Simulation summary

crystal & symmetry & theory & total magnetic moment [μB per formula unit] \\
\hline
KBrF6 & R-3m & DFT (r2SCAN) & 0.00 \\
Hf₄PdC₃ & #166 & r2SCAN+rVV10 & 0.00 \\